Computed values

When PbHgSTe (space group Pmm2) is calculated with PET-OMAD-S (machine-learned potential), the lowest zone-center optical phonon frequency (negative if imaginary) is -29.08 1/cm.
When LuInS2 (space group R3m) is calculated with N12, the lowest zone-center optical phonon frequency (negative if imaginary) is 34.22 1/cm.
When Ca2AgSn (space group P4/mmm) is calculated with DFT-PBEsol, the lowest zone-center optical phonon frequency (negative if imaginary) is 77.44 1/cm.
We ran PET-OMAD-S (machine-learned potential) on BaY2O4 (space group Fd-3m) and found that its lowest zone-center optical phonon frequency (negative if imaginary) is -67.49 1/cm.
We ran DFT-PBEsol on Cr2PtB2 (space group Immm) (remark: not the ground state; doubtful) and found that its lowest zone-center optical phonon frequency (negative if imaginary) is 158.4 1/cm.
We ran DFT-PBEsol on In3Al2P4Sb (space group R3m) (under biaxial strain of +4.5% in the (0001) plane, other dimensions fixed) and found that its lowest zone-center optical phonon frequency (negative if imaginary) is 32.63 1/cm.
When In3AlP4 (space group R3m) (applied [11-20]–[0001] shear of +1.5%) is calculated with DFT (r2SCAN), the lowest zone-center optical phonon frequency (negative if imaginary) is 46.71 1/cm.
We ran DFT-PBEsol on Nb3V2Cr (space group Cmmm) (biaxially strained by +3.6% in the (001) plane) and found that its lowest zone-center optical phonon frequency (negative if imaginary) is 120.2 1/cm.
We ran MACE-MPA-0 (machine-learned potential) on bismuth niobate (space group C2/c) and found that its lowest zone-center optical phonon frequency (negative if imaginary) is 70.38 1/cm.
We ran DFT (r2SCAN) on Mg2Hg2ZnSe5 (space group R3m) and found that its lowest zone-center optical phonon frequency (negative if imaginary) is 17.95 1/cm.
We ran hybrid DFT (HSE06) on SrEuIr4Ge4 (space group Cmmm) and found that its lowest zone-center optical phonon frequency (negative if imaginary) is 82.67 1/cm.
We ran DFT (r2SCAN) on CaSbO2Cl (space group P21/m) (under biaxial strain of +2% in the (001) plane, other dimensions fixed) and found that its lowest zone-center optical phonon frequency (negative if imaginary) is 78.61 1/cm, its average high-frequency dielectric constant is 3.568 and its n∞ (orientational average) is 1.889.
We ran SevenNet-l3i5 (machine-learned potential) on Hf3Sn (space group Pm-3m) and found that its lowest zone-center optical phonon frequency (negative if imaginary) is 73.89 1/cm.
We ran SevenNet-l3i5 (machine-learned potential) on LaNi2In (space group R-3m) and found that its lowest zone-center optical phonon frequency (negative if imaginary) is 78.74 1/cm.
When Mn2FeInN (space group P4/mmm) is calculated with SevenNet-l3i5 (machine-learned potential), the lowest zone-center optical phonon frequency (negative if imaginary) is 111.6 1/cm.
We ran hybrid DFT (HSE06) on SrCu2Sn2 (space group C2/m) (+2% uniaxial strain along [001], other dimensions held) and found that its lowest zone-center optical phonon frequency (negative if imaginary) is 89.12 1/cm.